Calculations on TlCu₃Se₂ (R3m) with r²SCAN yield a M_tot per f.u. of 0.00 μB.
Calculations on SrMnGeO5 (Pnnm) with r²SCAN+U yield a M_tot per f.u. of 0.00 μB.
With r²SCAN, we obtain for tetragonal double perovskite Sr₂GaSbO₆ a M_tot per f.u. of 0.00 μB.
With PBE+U, we obtain for Ba₄VRuO₈ (P4/mmm) a M_tot per f.u. of 0.00 μB.
With PBEsol, we obtain for TaWCo₄ (F-43m) (remark: another spin order may be lower) a M_tot per f.u. of 1.31 μB.
With r²SCAN+rVV10, we obtain for In₆Sn₇ (R-3m) a M_tot per f.u. of 0.00 μB.
Calculations on SrTiInSi2 (Pmn21) with r²SCAN yield a M_tot per f.u. of 0.00 μB.
With r²SCAN+rVV10, we obtain for marcasite-type RuTe2 (Pnnm) a M_tot per f.u. of 0.00 μB.
With PBEsol+SOC, we obtain for TlCrF₆ (R-3) (remark: another spin order may be lower) a M_tot per f.u. of 3.00 μB.
Calculations on MnNiTe₂O₈ (P-3m1) with mTASK (remark: another spin order may be lower) yield a M_tot per f.u. of 3.0 μB.
With r²SCAN, we obtain for CaInSn₂ (P4/mmm) a M_tot per f.u. of 0.00 μB.
Calculations on Ti₅Cu (P-62m) with r²SCAN yield a M_tot per f.u. of 1.28 μB.
With r²SCAN, we obtain for Rb₆Mn₂O₅ (C2/m) a M_tot per f.u. of 0.00 μB.
Calculations on ThAu₄Pb (F-43m) with r²SCAN yield a M_tot per f.u. of 0.00 μB.
Calculations on SrBeGe2S6 (P1) with r²SCAN yield a M_tot per f.u. of 0.00 μB.
Calculations on ScFe4Si2 (P42/mnm) with PBE (remark: another spin order may be lower) yield a M_tot per f.u. of 3.95 μB.
With r²SCAN, we obtain for Gd₂SbO₂ (I4/mmm) a M_tot per f.u. of 0.00 μB.
Calculations on KIr2B2 (I4/mmm) with r²SCAN+rVV10 yield a M_tot per f.u. of 0.00 μB.
Calculations on YAl₂₆P₂₇ (F-43m) with B3LYP yield a M_tot per f.u. of 0.00 μB.
Calculations on Sr₇PdGa₁₆Te₁₆Se₁₆ (C2) with HSEsol yield a M_tot per f.u. of 0.00 μB.
With r²SCAN+rVV10, we obtain for YScSe3 (P63/mmc) a M_tot per f.u. of 0.00 μB.
With r²SCAN, we obtain for Ba₂CoAgN (P4/mmm) a M_tot per f.u. of 0.00 μB.
Calculations on NaOsO3 (R-3c) with r²SCAN yield a M_tot per f.u. of 0.00 μB.
Calculations on NaBiO₂ (C2/c) with HSE06 yield a M_tot per f.u. of 0.00 μB.
With r²SCAN, we obtain for LuZrGe (P4/nmm) a M_tot per f.u. of 0.00 μB.
With r²SCAN, we obtain for Ni3CuP8 (C2/m) a M_tot per f.u. of 0.00 μB.
With LAK, we obtain for Sr2YFeO6 (Fm-3m) (remark: another spin order may be lower) a M_tot per f.u. of 3.0 μB.
With r²SCAN, we obtain for LaAu3Al2 (P6/mmm) a M_tot per f.u. of 0.00 μB.
Calculations on Co₂NbSe₂ (Pnma) with r²SCAN+rVV10 yield a M_tot per f.u. of 0.00 μB.
With r²SCAN+rVV10, we obtain for Lu2CTe (P-3m1) a M_tot per f.u. of 0.00 μB.
Calculations on Hf₆CrOsRu₄ (Immm) with PBEsol (remark: another spin order may be lower) yield a M_tot per f.u. of 0.93 μB.
With r²SCAN, we obtain for HoCu₂Si₂ (I4/mmm) (remark: 4f moments left out) a M_tot per f.u. of 0.00 μB.